First-principles data

| Formula | Space group | Theory | Result |
|---|---|---|---|
| orthorhombic FeLa₂OsSi₄ | Amm2 | N12 | cell volume (16 atoms) 283.4 Å³; volume per atom 17.71 Å³ |
| orthorhombic Ca₂Cu₃O₅ | Cmmm | r²SCAN+U | unit cell volume 235.6 Å³; number of atoms in the cell 20 |
| triclinic Ag₂BaCl₈Ru | P-1 | r²SCAN+rVV10 | unit cell volume 287.9 Å³; number of atoms in the cell 12 |
| orthorhombic AgAlZr₂ | Pmm2 | LDA | conventional cell volume 74.00 Å³; number of atoms in the cell 4; volume per atom 18.50 Å³ |